formula, symmetry, functional, remark, result
π-phase Mg3FeAl9Si5, -, r2SCAN, "metallic, and in good metals electrons carry most of the heat", "Wiedemann–Franz electronic thermal conductivity at 300 K 15 W/(m K); ratio of bulk modulus to shear modulus 1.69; vl 7.49 km s⁻¹; transverse sound velocity 4.31 km s⁻¹; average acoustic velocity 4.79 km s⁻¹; Debye characteristic temperature 561 K; κph,min 1.4 W/(m K)"
FrTlCl3, #225, r2SCAN+rVV10, -, Fr-site Vzz 0.00 ×10²¹ V/m²; Cl-site Vzz 13.7 ×10²¹ V/m²; EFG asymmetry parameter η at the Cl site 0.00; size of the Cl NMR quadrupolar coupling CQ 27.1 MHz; highest ν_NQR(Cl) 13.6 MHz